1. Ca2Ni3GaSi4 [P-4m2]: r²SCAN occupation n_3d per Ni atom 8.9, normalized first moment of the occupied Ni 3d projected density of states about E_F -2.25 eV, occupation n_4s per Ga atom 1.0, normalized first moment of the occupied Ga 4s projected density of states about E_F -7.89 eV, occupation n_4p per Ga atom 2.5, normalized first moment of the occupied Ga 4p projected density of states about E_F -4.50 eV
2. Mn8O13F3 [P1]: r2SCAN+U occupation n_3d per Mn atom 4.8, normalized first moment of the occupied Mn 3d projected density of states about E_F -4.49 eV, occupation n_2p per O atom 4.9, normalized first moment of the occupied O 2p projected density of states about E_F -3.68 eV, occupation n_2p per F atom 5.6, normalized first moment of the occupied F 2p projected density of states about E_F -5.80 eV